{"formula": "B-vanadium pentoxide", "measured": "V2O5 (Pmmn): formation enthalpy -1551.3 kJ/mol (298 K)", "xc": "r2SCAN", "E_f [eV atom⁻¹]": -2.5}
{"formula": "ScAlGe", "sg": "Cmcm", "xc": "MS1", "remark": "doubtful: it includes the strain energy of another functional's geometry", "E_f [eV atom⁻¹]": -0.6}
{"formula": "WVSiGe3", "sg": "Amm2", "xc": "PBEsol", "E_f [eV atom⁻¹]": -0.2}
{"formula": "Ti3InB", "sg": "Pm-3m", "xc": "r2SCAN", "E_f [eV atom⁻¹]": -0.5}
{"formula": "Cs2K2OCl2", "sg": "I4/mmm", "xc": "r2SCAN+rVV10", "E_f [eV atom⁻¹]": -1.9}
{"formula": "SnPt3S8", "sg": "P-3m1", "xc": "rVV10", "E_f [eV atom⁻¹]": -0.5}
{"formula": "Np3AmO8", "sg": "R-3m", "xc": "r2SCAN", "E_f [eV atom⁻¹]": -3.6}
{"formula": "BiP2O6F", "sg": "P2_1", "xc": "r2SCAN+rVV10", "E_f [eV atom⁻¹]": -2.3}
{"formula": "In2AgSn2", "sg": "P3m1", "xc": "r2SCAN", "E_f [eV atom⁻¹]": 0.1}
{"formula": "Sc2NiAg", "sg": "P4/mmm", "xc": "HSE06", "E_f [eV atom⁻¹]": -0.4}
{"formula": "BAs0.238P0.762O4", "sg": "I-4", "case": "random-alloy phase", "xc": "r2SCAN", "E_f [eV atom⁻¹]": -2.3}
{"formula": "NaLa2S3", "sg": "Immm", "xc": "r2SCAN+rVV10", "E_f [eV atom⁻¹]": -2.2}
{"formula": "AgGe2P3", "sg": "Cc", "xc": "r2SCAN", "E_f [eV atom⁻¹]": 0.0}
{"formula": "TlCu2NbS4", "sg": "Ama2", "xc": "HSE06", "E_f [eV atom⁻¹]": -0.7}
{"formula": "InGaAlN3", "sg": "I2_12_12_1", "xc": "mBEEF", "remark": "doubtful: it includes the strain energy of another functional's geometry", "E_f [eV atom⁻¹]": -0.7}
{"formula": "LiLaSb", "sg": "P4/nmm", "xc": "r2SCAN+rVV10", "E_f [eV atom⁻¹]": -1.1}